{"compound": "tetragonal Al1 Ga1 Sb2", "space_group": "#115", "method": "MS2", "unit cell volume [Å³]": 115.5, "number of formula units Z": 1}
{"compound": "orthorhombic Ca1 Mn1 O6 Sr1 Zr1", "space_group": "#47", "method": "DFT (PBEsol)", "cell volume (10 atoms) [Å³]": 121.8}
{"compound": "monoclinic N2 S2 Y2 Zr1", "space_group": "#13", "method": "r2SCAN+rVV10", "cell volume [Å³]": 507.6, "number of formula units Z": 4}
{"compound": "Y10BC", "space_group": "C2/m", "method": "r2SCAN meta-GGA", "cell volume V (Z = 2) [Å³]": 699.0}
{"compound": "tetragonal Cu1 Ni4", "space_group": "#139", "method": "r2SCAN meta-GGA", "unit cell volume [Å³]": 106.8, "number of atoms in the cell": 10}
{"compound": "rhombohedral O3 Sc2", "space_group": "#167", "method": "DFT (PBEsol)", "conventional cell volume (hexagonal axes, 30 atoms) [Å³]": 347.2, "volume per atom [Å³]": 11.57}
{"compound": "Hf2GaBi3", "space_group": "P-4m2", "method": "HSE06 hybrid DFT", "cell volume V (Z = 1) [Å³]": 143.8}
{"compound": "orthorhombic Al1 As1 In1 P1", "space_group": "#31", "method": "r2SCAN meta-GGA", "volume of the conventional unit cell [Å³]": 193.5, "number of formula units Z": 2}
{"compound": "tetragonal Fe2 Ni1 Si1", "space_group": "#123", "method": "DFT-LDA", "conventional cell volume [Å³]": 41.79, "number of atoms in the cell": 4}
{"compound": "cubic Cu1 Li2 Sn1", "space_group": "#216", "method": "r2SCAN meta-GGA", "volume of the unit cell [Å³]": 245.0, "number of formula units Z": 4}
{"compound": "HfZr2TaTe8", "space_group": "P2/m", "method": "PBE+D3(BJ)", "unit cell volume (Z = 1) [Å³]": 329.9}
{"compound": "cubic Si2 Sn1", "space_group": "#225", "method": "PW91", "unit cell volume [Å³]": 284.8, "number of formula units Z": 4}